Simulation summary

Within r2SCAN+U, Ag2NiRhF8 in No. 10 is found to have a density ρ of 5.29 g/cm³.